First-principles data

- TaO2F in Imma: r2SCAN+rVV10 unit-cell volume 471.7 Å³, number of formula units Z 8
- spinel ZnIn₂S₄: PBEsol+D3(BJ) volume of the conventional unit cell 1149 Å³, number of atoms in the cell 56
- TiTaC₂ in P4/mmm: MACE-MPA-0 (machine-learned potential) unit-cell volume (4 atoms) 42.69 Å³
- RuCo₂NiAl₂ in P3m1: CHGNet 0.3.0 (machine-learned potential) conventional cell volume 72.37 Å³, number of atoms in the cell 6
- CsSr₄YAs₄ in P2/m: r2SCAN unit cell volume (80 atoms) 2926 Å³
- TmBi₂O₄Br in P4/mmm: MACE-MPA-0 (machine-learned potential) unit cell volume 140.3 Å³, number of formula units Z 1
- Zn₅HgTe₆ in P3m1: Stillinger-Weber (force field) unit-cell volume (12 atoms) 350.5 Å³, volume per atom 29.21 Å³
- Ta₄Os₂NiPdSn₄ in I4̄: r2SCAN unit cell volume 465.9 Å³, number of atoms in the cell 24
- CsCdAs in P4/nmm: PBEsol volume of the unit cell (Z = 2) 183.8 Å³
- Cu₂HgSnS₄ in I4̄2m: r2SCAN volume of the conventional unit cell 341.3 Å³, number of atoms in the cell 16
- chalcopyrite CuAlS₂ in I4̄2d: PBE unit cell volume 300.5 Å³, number of atoms in the cell 16
- Sn₂Si₃C₂Ge₃ in R3m: PET-MAD-S 1.6 (machine-learned potential) conventional cell volume (hexagonal axes) 572.8 Å³, number of formula units Z 3
- InGa₂As₃ in P3m1: GFN1-xTB (tight binding) volume of the conventional unit cell 147.3 Å³, number of formula units Z 1
- InGa₂As₂Sb in P1: HSE06 unit cell volume 159.8 Å³, number of atoms in the cell 6, volume per atom 26.63 Å³
- Ag2CdGeTe2Se2 in C2: BLYP+D3(BJ) cell volume V 448.6 Å³, number of formula units Z 2, volume per atom 28.04 Å³
- Ge2In2O5 in P-3m1: rev-vdW-DF2 unit cell volume 122.8 Å³, number of formula units Z 1
- C8H8ClNO6 in P-1: HSE06+D3 conventional cell volume (48 atoms) 483.5 Å³
- CdGeP₂ in Pna2₁: r2SCAN unit-cell volume 359.8 Å³, number of atoms in the cell 16
- In₂GaBN₄ in R3m: PET-OMAD-S (machine-learned potential) cell volume V (hexagonal axes, 24 atoms) 289.2 Å³
- Be8HfZr3 in Fmmm: r2SCAN unit cell volume 647.9 Å³, number of formula units Z 4, volume per atom 13.50 Å³
- TaReS₂Te₂ in P6̄m2: PBE+D3(BJ) volume of the conventional unit cell 126.3 Å³, number of formula units Z 1
- alpha-cristobalite-like CO₂ in P4₁2₁2: PW91 volume of the conventional unit cell (12 atoms) 93.20 Å³
- defect chalcopyrite HgAl₂S₄: r2SCAN conventional cell volume 318.8 Å³, number of formula units Z 2
- Zn2TiO4 in Pbam: PET-MAD-S 1.6 (machine-learned potential) unit cell volume 149.3 Å³, number of atoms in the cell 14
- CdMnTe₂ in Pmm2: r2SCAN+rVV10 (remark: not the ground state) unit cell volume (Z = 3) 396.8 Å³, volume per atom 33.07 Å³
- MgAgGe in P4/nmm: PBEsol unit cell volume (Z = 2) 111.8 Å³, volume per atom 18.63 Å³
- ordered AlAs₀.₂₅P₀.₇₅ in P4̄3m: PBEsol conventional cell volume 168.4 Å³, number of atoms in the cell 8
- Na₂Ga₁₁O₁₇ in R3̄m: r2SCAN conventional cell volume (hexagonal axes, Z = 3) 1045 Å³, volume per atom 11.61 Å³
- CaFe₂Si₂ in I4/mmm: r2SCAN volume of the unit cell 158.0 Å³, number of formula units Z 2
- LiPaO₃ in I4₁/amd: r2SCAN+rVV10 cell volume V 449.2 Å³, number of atoms in the cell 40
- IrSbAs in P2₁/c: r2SCAN+rVV10 cell volume (12 atoms) 237.4 Å³, volume per atom 19.78 Å³
- NaBa₄B₃N₆ in Im3̄m: PBEsol unit cell volume (28 atoms) 481.6 Å³